When anatase TiO2 is calculated with DFT-PBE, the cell volume V (Z = 4) is 140.5 Å³ and the volume per atom is 11.71 Å³.

When Ge3Si (Pmn21) is calculated with MACE-MPA-0 (machine-learned potential), the volume of the unit cell is 181.2 Å³ and the number of atoms in the cell is 8.

We ran hybrid DFT (HSE06) on Pb3Sn2HgTe6 (C2/m, #12) and found that its volume of the unit cell (Z = 2) is 782.4 Å³.

We ran WC on PtPd2Cu (P4/mmm, #123) and found that its unit-cell volume (4 atoms) is 56.32 Å³.

When Sc2AsPO8 (I-4m2, #119) is calculated with DFT-PBEsol, the volume of the unit cell (24 atoms) is 265.2 Å³.

We ran PET-OMat-S (machine-learned potential) on CaPCl (I4mm) and found that its unit cell volume (6 atoms) is 178.9 Å³.

We ran PBE+D3 on InB6As7 (Fmm2, #42) and found that its volume of the conventional unit cell (Z = 4) is 1132 Å³.

We ran DFT (r2SCAN) on Cs9(CN)2Cl7 (P31m, #157) and found that its conventional cell volume (Z = 1) is 657.4 Å³.

We ran r2SCAN+rVV10 on orthorhombic SrPbO3 (Pnma, #62) and found that its unit-cell volume (20 atoms) is 292.0 Å³.

When ThMgGe2 (I4/mmm, #139) is calculated with DFT (r2SCAN), the cell volume V (Z = 4) is 364.3 Å³.

We ran DFT (r2SCAN) on O3-NaScO2 and found that its cell volume (hexagonal axes, 12 atoms) is 139.7 Å³.

We ran DFT (r2SCAN) on CrRh (P63/mmc) and found that its volume of the conventional unit cell is 54.68 Å³ and its number of atoms in the cell is 4.

When Pt4Pd4Bi (I4/mmm) is calculated with PET-MAD-S 1.6 (machine-learned potential), the volume of the conventional unit cell (Z = 2) is 289.5 Å³.

When GaHf6N3 (P21/m) is calculated with DFT (r2SCAN), the unit-cell volume (Z = 2) is 305.8 Å³ and the volume per atom is 15.29 Å³.

We ran r2SCAN+rVV10 on AgCuZn2 (Pmm2, #25) and found that its cell volume is 55.47 Å³, its number of atoms in the cell is 4 and its volume per atom is 13.87 Å³.

When Tl2NbI5 (P4/mmm, #123) is calculated with r2SCAN+rVV10, the cell volume V is 340.2 Å³ and the number of atoms in the cell is 8.

We ran vdW-DF-cx on Al2S3 (R-3m, #166) and found that its unit cell volume (hexagonal axes, Z = 3) is 274.2 Å³.

When HfZrGe2O8 (I-4m2, #119) is calculated with DFT-PBEsol, the cell volume V (24 atoms) is 278.8 Å³.

We ran r2SCAN+SOC on Ta4Al5 (I4/mmm) and found that its conventional cell volume is 293.8 Å³, its number of formula units Z is 2 and its volume per atom is 16.32 Å³.

We ran DFT (LDA) on MoW3Se8 (P-6m2) and found that its conventional cell volume is 261.5 Å³ and its number of atoms in the cell is 12.

We ran DFT (r2SCAN) on Rb3K11(Se3)(PO4)4 (P1) and found that its unit cell volume is 695.2 Å³, its number of atoms in the cell is 37 and its volume per atom is 18.79 Å³.

We ran DFT (r2SCAN) on BaLaCuO4 (I4mm) and found that its unit cell volume (Z = 2) is 196.2 Å³.

When Zr2IrP (P2_1/m, #11) is calculated with PET-OMat-S (machine-learned potential), the volume of the unit cell (Z = 2) is 145.8 Å³.

We ran DFT (r2SCAN) on Na2GeTeO6 (P2_1/c, #14) and found that its unit-cell volume is 206.8 Å³ and its number of atoms in the cell is 20.

We ran r2SCAN+rVV10 on C10H10Cl2O3 (P21) and found that its unit cell volume is 500.0 Å³, its number of atoms in the cell is 50 and its volume per atom is 10.00 Å³.

When YMg2Pt (Fm-3m) is calculated with DFT (r2SCAN), the volume of the unit cell (16 atoms) is 309.6 Å³ and the volume per atom is 19.35 Å³.

We ran DFT-PBEsol on Ti5In3 (Cmmm, #65) and found that its unit cell volume (16 atoms) is 288.6 Å³.

We ran DFT (r2SCAN) on Pb2ZrTiO6 (P4mm, #99) and found that its unit cell volume (10 atoms) is 137.0 Å³.

When YFe2Ga2C (P4/mmm) is calculated with DFT-PBEsol, the volume of the conventional unit cell (Z = 1) is 79.16 Å³ and the volume per atom is 13.19 Å³.

When Ag2HgGeTe3S (Cm, #8) is calculated with hybrid DFT (HSE06), the unit cell volume (16 atoms) is 484.0 Å³.

When C2H4AlCl4Cu (Pna21) is calculated with r2SCAN+rVV10, the cell volume (48 atoms) is 783.4 Å³.

We ran GFN1-xTB (tight binding) on SiGe (R-3m, #166) and found that its unit-cell volume (hexagonal axes, 12 atoms) is 278.0 Å³.